Computed values

HfZr4N5 in I4/mmm, tetragonal, (110) plane strained biaxially by +2.25%
functional: DFT-PBEsol
volume: 12.1 Å³/atom

Nd2PdSi3 in P6/mmm
functional: DFT-r2SCAN
volume: 20.9 Å³/atom